Q: What does r2SCAN+rVV10 give for Cd7Hg8S8Te8W (P1, #1)?
A: The net spin moment is 0.06 μB/atom.

Q: What does HSE06 give for HP5Sr8 (I-4, #82)?
A: The computed minimum direct band gap is 2.39 eV and the computed SOC-corrected band gap is 2.17 eV.

Q: What does r2SCAN+U give for CaCrF5 (C2/c)?
A: The rms vibrational amplitude of calcium along a single axis at T = 298 K is 0.084 Å, the rms vibrational amplitude of chromium along a single axis at T = 298 K is 0.074 Å and the rms vibrational amplitude of fluorine along a single axis at T = 298 K is 0.138 Å.

Task: estimate the HSE06 with spin–orbit coupling result for holes in F7PSr (P-1, #2).
Answer: peak thermoelectric power factor per relaxation time at 300 K 13 ×10¹⁰ W/(m K² s), peak thermoelectric power factor per relaxation time at 600 K 13 ×10¹⁰ W/(m K² s) and peak thermoelectric power factor per relaxation time at 900 K 14 ×10¹⁰ W/(m K² s)

Q: What does r²SCAN give for BaVO2(PO4) (P21/c)?
A: The 46 component of the elastic stiffness tensor in Voigt notation is 6.4 GPa.

Q: What does r²SCAN give for a dilute Nb solute in famatinite Cu3S4Sb (I-42m, #121) (remark: it replaces Sb)?
A: The ΔH_sol at saturation is 0.35 eV and the volume change is -6.6 Å³ per solute atom.

Q: What does r²SCAN give for CaCu2O3 (Pmmn, #59) (for T = 300 K)?
A: The phonon frequency at which cumulative κ_lat reaches 50% of the total is 75 1/cm and the phonon frequency at which cumulative κ_lat reaches 90% of the total is 216 1/cm.

Q: What does r2SCAN+rVV10 give for Pnna GeAsSe(001) on Ia-3 Lu2O3(100)?
A: The work of separation per unit area is 0.895 J/m², the shortest nearest-neighbor distance across the interface is 1.81 Å and the interface dipole is 0.949 eV.